Simulation summary

Task: estimate the HISS result for MgY2ScAs (space group P4/mmm).
Answer: conventional cell volume (5 atoms) 149.3 Å³

Q: What does HSE06 give for monoclinic Ca9FeO10 (space group C2/m)?
A: The conventional cell volume is 536.4 Å³ and the number of atoms in the cell is 40.

Task: estimate the r2SCAN result for hexagonal Y3O (space group P6_322).
Answer: conventional cell volume 187.0 Å³, number of atoms in the cell 8 and volume per atom 23.38 Å³

Task: estimate the r2SCAN result for tetragonal PtCu6Au (space group P4/mmm).
Answer: conventional cell volume 101.9 Å³, number of atoms in the cell 8 and volume per atom 12.74 Å³

Task: estimate the r²SCAN+rVV10 result for orthorhombic LiInOF2 (space group Pnma).
Answer: conventional cell volume (Z = 4) 247.0 Å³ and volume per atom 12.35 Å³

Q: What does MACE-MPA-0 (a learned potential that was trained on PBE), at its own relaxed structure and not DFT's give for CdCl2-type manganese dichloride?
A: The conventional cell volume (hexagonal axes, 9 atoms) is 265.7 Å³ and the volume per atom is 29.52 Å³.

Q: What does r2SCAN give for tetragonal bismuth copper oxytelluride (BiCuOTe) (space group P4/nmm)?
A: The conventional cell volume is 156.4 Å³ and the number of formula units Z is 2.

Task: estimate the r²SCAN+rVV10 result for tetragonal cobalt(II) telluride (CoTe) (space group P4/nmm).
Answer: conventional cell volume (Z = 2) 87.96 Å³

Task: estimate the r2SCAN result for orthorhombic CaNdCo3 (space group Cmc2_1).
Answer: conventional cell volume (Z = 4) 378.6 Å³

Task: estimate the r2SCAN result for orthorhombic Mo2PdIr5 (space group Amm2).
Answer: conventional cell volume 231.2 Å³ and number of formula units Z 2

Q: What does r2SCAN give for Fe5GeO8 (space group F-43m)?
A: The conventional cell volume (Z = 4) is 586.3 Å³ and the volume per atom is 10.47 Å³.

Task: estimate the MACE-MPA-0 (machine-learned potential) result for tetragonal Pb2SnS3 (space group I4/mmm).
Answer: conventional cell volume 318.0 Å³, number of formula units Z 2 and volume per atom 26.50 Å³

Q: What does MACE-MPA-0 (machine-learned potential) give for Pb4Nb2O9 (space group P-3m1)?
A: The conventional cell volume is 248.6 Å³ and the number of atoms in the cell is 15.

Task: estimate the PET-OMat-S (machine-learned potential) result for WC-type ruthenium monoboride.
Answer: conventional cell volume 20.29 Å³, number of atoms in the cell 2 and volume per atom 10.15 Å³

Task: estimate the rVV10 result for orthorhombic La2SeO5 (space group Aem2).
Answer: conventional cell volume (Z = 8) 1087 Å³ and volume per atom 16.99 Å³

Task: estimate the PET-OMAD-S (machine-learned potential) result for tetragonal CsKF2 (space group P4/mmm).
Answer: conventional cell volume (4 atoms) 92.70 Å³

Q: What does r2SCAN give for orthorhombic Al2Ru (space group Pmmm)?
A: The conventional cell volume is 83.11 Å³, the number of formula units Z is 2 and the volume per atom is 13.85 Å³.

Q: What does LDA give for rhombohedral CdGaAsSe (space group R3m)?
A: The conventional cell volume (hexagonal axes, Z = 3) is 295.9 Å³.

Task: estimate the MACE-MPA-0 (machine-learned potential) result for tetragonal HfZrNb2O8 (space group I-42m).
Answer: conventional cell volume 268.3 Å³, number of formula units Z 2 and volume per atom 11.18 Å³

Task: estimate the PBE result for InGa2YN4 (space group P-42m).
Answer: conventional cell volume (8 atoms) 115.9 Å³

Q: What does LDA give for trigonal InGaN2 (space group P3m1)?
A: The conventional cell volume is 52.66 Å³ and the number of formula units Z is 1.

Task: estimate the rev-vdW-DF2 result for tetragonal SbMnO3 (space group I4mm).
Answer: conventional cell volume 123.2 Å³ and number of formula units Z 2

Task: estimate the MACE-MPA-0 (machine-learned potential) result for rhombohedral LiScS2 (space group R-3m).
Answer: conventional cell volume (hexagonal axes) 215.3 Å³ and number of atoms in the cell 12

Task: estimate the r²SCAN+D4 result for tetragonal CuKrBr (space group P4/nmm).
Answer: conventional cell volume 176.2 Å³ and number of formula units Z 2

Q: What does PET-OMat-S (machine-learned potential) give for hexagonal LuNi5 (space group P6/mmm)?
A: The conventional cell volume is 79.01 Å³ and the number of formula units Z is 1.

Task: estimate the PBE+D3(BJ) result for hexagonal MoSSe (space group P6_3mc).
Answer: conventional cell volume 110.3 Å³ and number of atoms in the cell 6

Task: estimate the MACE-MPA-0 (machine-learned potential) result for Ga2AlAs3 (space group Imm2).
Answer: conventional cell volume (Z = 2) 282.6 Å³

Task: estimate the PBE result for monoclinic In4NPAs2 (space group Cm).
Answer: conventional cell volume 398.0 Å³ and number of formula units Z 2

Task: estimate the r2SCAN result for AlZr4N3 (space group P63/mmc).
Answer: conventional cell volume 227.5 Å³ and number of atoms in the cell 16

Q: What does MACE-MPA-0 (machine-learned potential) give for TiW3 (space group R-3m)?
A: The conventional cell volume (hexagonal axes) is 192.2 Å³ and the number of formula units Z is 3.

Task: estimate the r2SCAN result for hexagonal Ba3CaPo2S3 (space group P6_3/mcm).
Answer: conventional cell volume (18 atoms) 598.7 Å³

Q: What does SOGGA give for cubic Cr3Pd (space group Pm-3n)?
A: The conventional cell volume is 96.34 Å³, the number of formula units Z is 2 and the volume per atom is 12.04 Å³.